Calculations on SrLa2HfO6 (space group #146) with r2SCAN shifted to the HSE06 gap yield an ordinary refractive index at 589 nm of 2.01 and a refractive index along the c axis at 589 nm of 1.97.